According to r2SCAN meta-GGA, tetragonal ordered La₃In₀.₇₅Ga₀.₂₅ (space group P4/mmm) has an energy above hull (E_hull) of 24 meV/atom, a cohesive energy of the solid of 3.94 eV atom⁻¹, an electronic DOS g(EF) of 1.31 per eV per atom, a bare linear specific-heat coefficient γb of 12.36 mJ/(mol K²) and a mass per unit volume of 6.73 g/cm³.